First-principles data

At the r²SCAN level, Ca₃YGa₄ in P4/mmm, tetragonal shows a conventional cell volume (Z = 1) of 190.7 Å³.
According to r2SCAN+rVV10, La₃PtSe₂ in Immm, orthorhombic has a conventional cell volume (Z = 2) of 340.7 Å³.
According to rVV10, CH3PbNO in Pnma has a conventional cell volume of 388.4 Å³, a number of formula units Z of 4 and a volume per atom of 13.87 Å³.
At the GGA-PBE level, RuAl2 in I4/mmm shows a conventional cell volume (Z = 2) of 84.05 Å³ and a volume per atom of 14.01 Å³.
According to MACE-MPA-0 (machine-learned potential), FePt₃Ni₁₂ in P4/mmm, tetragonal has a conventional cell volume (16 atoms) of 191.5 Å³.
According to PET-OMat-S (machine-learned potential), TiRhCoZn in F-43m, cubic has a conventional cell volume (16 atoms) of 212.5 Å³.
At the r2SCAN+rVV10 level, Sr₂SnTe₃ in I4/mmm, tetragonal shows a conventional cell volume (12 atoms) of 425.6 Å³ and a volume per atom of 35.47 Å³.
At the GGA-PBE level, In₂AlP₂As in Imm2, orthorhombic shows a conventional cell volume of 306.2 Å³ and a number of formula units Z of 2.
According to HSE, YLaIrZn in F-43m, cubic has a conventional cell volume of 364.2 Å³ and a number of atoms in the cell of 16.
At the r2SCAN+rVV10 level, La₅GeSe₄ in I4/m, tetragonal shows a conventional cell volume (Z = 2) of 573.8 Å³.
According to BLYP, rhombohedral elemental bismuth in R-3m, rhombohedral has a conventional cell volume (hexagonal axes) of 256.4 Å³, a number of atoms in the cell of 6 and a volume per atom of 42.74 Å³.
According to PET-OMat-S (machine-learned potential), ScGa₂AlN₄ in P-42m, tetragonal has a conventional cell volume of 97.62 Å³ and a number of formula units Z of 1.
At the r²SCAN level, Tl₄WO₅ in I-4, tetragonal shows a conventional cell volume of 493.0 Å³ and a number of formula units Z of 2.
According to r²SCAN, NdNiGe2 in Cmcm has a conventional cell volume (Z = 4) of 296.6 Å³.
At the r²SCAN level, La₄YSe₅ in I4/mmm, tetragonal shows a conventional cell volume of 551.9 Å³ and a number of atoms in the cell of 20.
At the MACE-MPA-0 (machine-learned potential) level, La₂TiFeO₆ in R-3, rhombohedral shows a conventional cell volume (hexagonal axes) of 384.4 Å³ and a number of atoms in the cell of 30.
At the r²SCAN level, SrFe₂O₄ in Imma, orthorhombic shows a conventional cell volume of 355.1 Å³, a number of atoms in the cell of 28 and a volume per atom of 12.68 Å³.
According to r²SCAN, Al₂B₂P₃Sb in R3m, rhombohedral has a conventional cell volume (hexagonal axes, Z = 3) of 426.2 Å³.
According to r²SCAN, Nd₃FeO₆ in Cmc2₁, orthorhombic has a conventional cell volume (Z = 4) of 599.2 Å³.
At the GGA-PBEsol level, CuMnP in P-62m, hexagonal shows a conventional cell volume (9 atoms) of 102.2 Å³.
According to r²SCAN, Ti₂VPd₈ in C2/m, monoclinic has a conventional cell volume (22 atoms) of 328.5 Å³.
At the PET-OMAD-S (machine-learned potential) level, WV₂B₆ in P6/mmm, hexagonal shows a conventional cell volume of 72.29 Å³, a number of atoms in the cell of 9 and a volume per atom of 8.032 Å³.
At the GGA-PBEsol level, β1-NiZn shows a conventional cell volume of 22.99 Å³ and a number of formula units Z of 1.
At the DFT-LDA level, VTiSi₂ in Cmmm, orthorhombic shows a conventional cell volume of 104.7 Å³, a number of atoms in the cell of 8 and a volume per atom of 13.09 Å³.
At the r2SCAN+rVV10 level, AgTcCl₆ in P-1, triclinic shows a conventional cell volume (Z = 1) of 179.0 Å³.
At the r2SCAN+U level, BiMn₂O₂(PO₄) in Pnma, orthorhombic shows a conventional cell volume of 528.8 Å³ and a number of formula units Z of 4.
At the GGA-PBEsol level, ThNi₂H₂ in P6/mmm, hexagonal shows a conventional cell volume of 55.12 Å³, a number of atoms in the cell of 5 and a volume per atom of 11.02 Å³.
According to rev-vdW-DF2, HfSeTe in P3m1, trigonal has a conventional cell volume (3 atoms) of 84.21 Å³.
At the DFT-LDA level, rock-salt zirconium(IV) carbide in Fm-3m, cubic shows a conventional cell volume (Z = 4) of 99.41 Å³ and a volume per atom of 12.43 Å³.
According to r²SCAN, Y₃NiIn₅ in P-62m, hexagonal has a conventional cell volume of 211.2 Å³, a number of formula units Z of 1 and a volume per atom of 23.47 Å³.
At the LAK level, defect chalcopyrite cadmium gallium sulfide in I-4, tetragonal shows a conventional cell volume (Z = 2) of 331.7 Å³ and a volume per atom of 23.69 Å³.
At the r²SCAN level, Ta₂MoC₂ in I4/mmm, tetragonal shows a conventional cell volume of 123.7 Å³ and a number of formula units Z of 2.